Simulation summary

formula, symmetry, theory, result
Mg-Pt-Sn compound Mg₃Pt₂Sn₄, C2/m, r2SCAN, unit cell volume 377.0 Å³; number of atoms in the cell 18; volume per atom 20.95 Å³
silver gold bromide AgAuBr₂, R3̄m, PET-OMat-S (machine-learned potential), unit cell volume (hexagonal axes) 295.7 Å³; number of atoms in the cell 12
hafnium tantalum carbide HfTa₂C, Cmcm, r2SCAN, unit cell volume (Z = 4) 254.5 Å³
Cu2HgSiTe4, I-42m, HSE06+D3, unit cell volume (Z = 2) 427.4 Å³
titanium ruthenium phosphide TiRuP, P6̄2m, r2SCAN, unit cell volume (Z = 3) 122.9 Å³
FrAcPo₂, Fm3̄m, r²SCAN+rVV10, unit cell volume 647.5 Å³; number of formula units Z 4
CsNi2P6O18, C2/m, PBE+U, unit cell volume (54 atoms) 795.4 Å³; volume per atom 14.73 Å³
Ba₂LaCu₂CoO₇, Ima2, r2SCAN, unit cell volume (52 atoms) 750.9 Å³; volume per atom 14.44 Å³
Ti6N7, P-3m1, r2SCAN, unit cell volume (Z = 1) 123.5 Å³
NaO₃Br, P2₁3, r2SCAN, unit cell volume 294.5 Å³; number of formula units Z 4; volume per atom 14.72 Å³
ThOs, Pm-3m, r²SCAN+rVV10, unit cell volume (Z = 1) 44.72 Å³
nickel zirconium tungsten nitride NiZrWN₄, Pnma, r2SCAN, unit cell volume 334.0 Å³; number of atoms in the cell 28
lanthanum niobium vanadium oxide La₂NbVO₈, I4̄m2, PET-OMat-S (machine-learned potential), unit cell volume (24 atoms) 390.3 Å³; volume per atom 16.26 Å³
SrPbMnS4, Fdd2, r²SCAN+rVV10, unit cell volume 5690 Å³; number of formula units Z 32
Ga3Al2As4Sb, Cm, GFN1-xTB (tight binding), unit cell volume (20 atoms) 477.5 Å³
Sr-Cu-Zn compound Sr₂CuZn, R3m, r²SCAN+SOC, unit cell volume (hexagonal axes) 393.4 Å³; number of formula units Z 3
Zn2ScAl3O8, Cm, MACE-MPA-0+D3(BJ) (machine-learned potential), unit cell volume (28 atoms) 290.5 Å³; volume per atom 10.38 Å³
Ti-Sn compound Ti₃Sn, Pmmn, r2SCAN, unit cell volume (8 atoms) 143.0 Å³
Cd-Sc-Rh-Pt compound CdScRhPt, F4̄3m, OFR2, unit cell volume 264.0 Å³; number of formula units Z 4; volume per atom 16.50 Å³
Fe2NiRu5, I4/mmm, r2SCAN, unit cell volume (Z = 2) 197.3 Å³
B₂NAs, P3m1, GFN1-xTB (tight binding), unit cell volume (Z = 1) 39.04 Å³
CaW2O2(PO4)2, Fddd, r²SCAN+U, unit cell volume (Z = 8) 1439 Å³
rubidium copper titanium selenide Rb₂Cu₂TiSe₄, P4₂/mcm, PBE, unit cell volume (18 atoms) 479.3 Å³
fluorite-type scandium dihydride, Fm3̄m, PW91, unit cell volume (Z = 4) 108.6 Å³